Simulation summary

[r2SCAN+U] Li4Mn2V3Sb3O16 (Cm): conventional cell volume = 633.9 Å³, number of atoms in the cell = 56
[DFT-r2SCAN] Ti16N17 (P-6m2): unit cell volume = 313.8 Å³, number of atoms in the cell = 33
[BEEF-vdW] TeAt (P-1) (remark: doubtful: it relaxed to a cell whose proportions differ from the given one's by over 8%): unit cell volume = 217.2 Å³, number of formula units Z = 2, volume per atom = 54.31 Å³
[DFT-PBEsol] BaNiHfO4 (I4mm): cell volume (Z = 2) = 180.6 Å³
[r2SCAN+rVV10] delafossite CuAlO2 (R-3m): volume of the unit cell (hexagonal axes) = 118.0 Å³, number of atoms in the cell = 12
[DFT-PBEsol] Rb2ZrClBr5 (I4mm): unit-cell volume = 586.8 Å³, number of atoms in the cell = 18
[DFT-PBE] LiLaBi2O7 (I-4m2): conventional cell volume (22 atoms) = 357.8 Å³
[DFT-r2SCAN] CsMgAs (P4/nmm): unit cell volume (6 atoms) = 186.8 Å³
[DFT-r2SCAN] VNi2Zn3 (P4/mmm): cell volume V = 73.06 Å³, number of atoms in the cell = 6
[PET-OMat-S (machine-learned potential)] SnCdZn6Se8 (P-42m): cell volume (Z = 1) = 418.0 Å³
[MACE-MPA-0 (machine-learned potential)] YFeO3 (P4mm) (remark: not the ground state): conventional cell volume = 67.44 Å³, number of formula units Z = 1
[DFT-r2SCAN] Nb2Co2Al (Immm): cell volume = 142.5 Å³, number of atoms in the cell = 10, volume per atom = 14.25 Å³